- Cd6P3As (space group R-3m): DFT-PBEsol volume of the conventional unit cell (hexagonal axes) 714.9 Å³, number of formula units Z 3
- TiWP2 (space group Imm2): DFT-r2SCAN unit cell volume (Z = 2) 117.7 Å³
- titanium diantimonide (space group I4/mmm): MS1 cell volume 125.8 Å³, number of formula units Z 2
- HfAu2Al (space group P63/mmc): DFT-r2SCAN unit cell volume (8 atoms) 145.6 Å³, volume per atom 18.20 Å³